First-principles data

We ran r²SCAN+U on MnH₂CPO₆ in C2/m, No. 12 and found that its net magnetic moment μ is 0.00 μB/atom.